First-principles data

Calculations on beta-NaLiSO4 [P31c] with r2SCAN yield a nearest-neighbour bond length d(S–O) of 1.47 Å, a nearest-neighbour bond length d(Li–O) of 1.90 Å and a nearest-neighbour bond length d(Na–O) of 2.35 Å.
Calculations on Rb₂Sn₃Br₈ [#12] with r²SCAN+rVV10 yield a nearest-neighbour bond length d(Sn–Br) of 2.84 Å and a nearest-neighbour bond length d(Rb–Br) of 3.38 Å.
With r2SCAN, we obtain for B₂AsP [#122] a nearest-neighbour bond length d(B–P) of 1.97 Å and a nearest-neighbour bond length d(B–As) of 2.07 Å.
With r2SCAN, we obtain for BiTeO₄ [#5] a nearest-neighbour bond length d(Te–O) of 1.89 Å and a nearest-neighbour bond length d(Bi–O) of 2.18 Å.
Calculations on CsIrP [#129] with r²SCAN+rVV10 yield a nearest-neighbour bond length d(Ir–P) of 2.35 Å and a nearest-neighbour bond length d(Cs–P) of 3.49 Å.
Calculations on Ba₃ZrV₂O₉ [#5] with r²SCAN+U yield a nearest-neighbour bond length d(V–O) of 1.80 Å, a nearest-neighbour bond length d(Zr–O) of 2.09 Å and a nearest-neighbour bond length d(Ba–O) of 2.78 Å.
Calculations on K2CrZr2S6 [C2/m] with r2SCAN yield a nearest-neighbour bond length d(Cr–S) of 2.46 Å, a nearest-neighbour bond length d(Zr–S) of 2.58 Å and a nearest-neighbour bond length d(K–S) of 3.13 Å.
Calculations on ZnFe₄F₁₂ [#12] with r²SCAN+U yield a nearest-neighbour bond length d(Fe–F) of 1.91 Å and a nearest-neighbour bond length d(Zn–F) of 2.03 Å.
Calculations on Ba3Zn2In2Ge4 [P-3m1] with r2SCAN yield a nearest-neighbour bond length d(Zn–Ge) of 2.60 Å, a nearest-neighbour bond length d(In–Ge) of 2.72 Å and a nearest-neighbour bond length d(Ba–Ge) of 3.35 Å.
Calculations on La₄MgIn₂ [#166] with r2SCAN yield a nearest-neighbour bond length d(La–In) of 3.26 Å and a nearest-neighbour bond length d(La–Mg) of 3.48 Å.
With r²SCAN+U, we obtain for In₃VF₆ [#58] a nearest-neighbour bond length d(V–F) of 1.92 Å and a nearest-neighbour bond length d(In–F) of 2.27 Å.
With r2SCAN, we obtain for LaAu8Al2 [P-1] a nearest-neighbour bond length d(Au–Al) of 2.56 Å and a nearest-neighbour bond length d(La–Au) of 3.15 Å.
Calculations on CaScNi₂Ge₂ [#164] with r2SCAN yield a nearest-neighbour bond length d(Ni–Ge) of 2.42 Å, a nearest-neighbour bond length d(Sc–Ni) of 2.71 Å and a nearest-neighbour bond length d(Ca–Ge) of 3.15 Å.
With r2SCAN, we obtain for MgAg₄Sb [#12] a NN Ag–Ag separation of 2.91 Å, a nearest-neighbour bond length d(Mg–Ag) of 2.94 Å and a nearest-neighbour bond length d(Ag–Sb) of 3.00 Å.
Calculations on ZnIn₂O₄ [#62] with r2SCAN yield a nearest-neighbour bond length d(Zn–O) of 1.84 Å and a nearest-neighbour bond length d(In–O) of 2.15 Å.
Calculations on ZnTi₆N₄ [#63] with r2SCAN yield a nearest-neighbour bond length d(Ti–N) of 2.00 Å and a nearest-neighbour bond length d(Zn–Ti) of 2.54 Å.
With r²SCAN+rVV10, we obtain for C₁₈H₂₈N₂Si₂ [#2] a nearest-neighbour bond length d(H–C) of 1.08 Å, a nearest-neighbour bond length d(N–C) of 1.33 Å, a NN C–C separation of 1.38 Å and a nearest-neighbour bond length d(Si–C) of 1.87 Å.
Calculations on CrFe2Pt9 [P4/mmm] with r2SCAN yield a nearest-neighbour bond length d(Fe–Pt) of 2.72 Å, a NN Pt–Pt separation of 2.73 Å and a nearest-neighbour bond length d(Cr–Pt) of 2.76 Å.
With r2SCAN, we obtain for YGeS [I4/mmm] a NN Ge–Ge separation of 2.66 Å and a nearest-neighbour bond length d(Y–S) of 2.76 Å.
With r2SCAN, we obtain for ScMgCuGa [#216] a nearest-neighbour bond length d(Mg–Cu) of 2.80 Å, a nearest-neighbour bond length d(Mg–Ga) of 2.80 Å and a nearest-neighbour bond length d(Sc–Cu) of 2.80 Å.
With r²SCAN+rVV10, we obtain for C₁₄H₉ClN₄O₂ [#4] a nearest-neighbour bond length d(C–H) of 1.08 Å, a nearest-neighbour bond length d(O–N) of 1.22 Å, a NN N–N separation of 1.30 Å, a nearest-neighbour bond length d(C–N) of 1.35 Å, a NN C–C separation of 1.38 Å and a nearest-neighbour bond length d(C–Cl) of 1.73 Å.
With r2SCAN, we obtain for Ca₃Y₃Ge₄ [#38] a NN Ge–Ge separation of 2.53 Å, a nearest-neighbour bond length d(Ca–Ge) of 3.02 Å and a nearest-neighbour bond length d(Y–Ge) of 3.08 Å.
With r2SCAN, we obtain for Mn₂Ir₅GaB₂ [#127] a nearest-neighbour bond length d(Ir–B) of 2.15 Å, a nearest-neighbour bond length d(Ir–Ga) of 2.56 Å and a nearest-neighbour bond length d(Mn–B) of 2.61 Å.
Calculations on Mg3RhIr2Ga3 [P-62m] with r2SCAN yield a nearest-neighbour bond length d(Ir–Ga) of 2.59 Å, a nearest-neighbour bond length d(Rh–Ga) of 2.60 Å and a nearest-neighbour bond length d(Mg–Ir) of 2.73 Å.
Calculations on SmPdAs [#186] with r2SCAN yield a nearest-neighbour bond length d(Pd–As) of 2.51 Å and a nearest-neighbour bond length d(Sm–Pd) of 3.09 Å.
With r2SCAN, we obtain for URuGa [P-62m] a nearest-neighbour bond length d(Ru–Ga) of 2.59 Å and a nearest-neighbour bond length d(U–Ru) of 2.88 Å.
Calculations on Sc8GeAs3Te4 [R-3m] with r2SCAN yield a nearest-neighbour bond length d(Sc–Ge) of 2.70 Å, a nearest-neighbour bond length d(Sc–As) of 2.71 Å and a nearest-neighbour bond length d(Sc–Te) of 2.98 Å.
With r2SCAN, we obtain for Y₂UN₃ [#71] a nearest-neighbour bond length d(U–N) of 2.39 Å and a nearest-neighbour bond length d(Y–N) of 2.45 Å.
With r2SCAN, we obtain for Pd₇ZnP₂Te₂ [#139] a nearest-neighbour bond length d(Pd–P) of 2.31 Å, a nearest-neighbour bond length d(Pd–Te) of 2.73 Å and a nearest-neighbour bond length d(Pd–Zn) of 2.77 Å.
With r2SCAN, we obtain for HfFe₂Si₂ [#57] a nearest-neighbour bond length d(Fe–Si) of 2.28 Å and a nearest-neighbour bond length d(Hf–Si) of 2.71 Å.
With r²SCAN+rVV10, we obtain for C₁₅H₉BrN₆O₈ [#2] a nearest-neighbour bond length d(C–H) of 1.08 Å, a nearest-neighbour bond length d(O–N) of 1.22 Å, a nearest-neighbour bond length d(C–N) of 1.33 Å, a NN C–C separation of 1.35 Å and a nearest-neighbour bond length d(H–Br) of 2.62 Å.
Calculations on La₂ONAt [#12] with r²SCAN+rVV10 yield a nearest-neighbour bond length d(La–O) of 2.31 Å, a nearest-neighbour bond length d(La–N) of 2.36 Å and a nearest-neighbour bond length d(La–At) of 3.66 Å.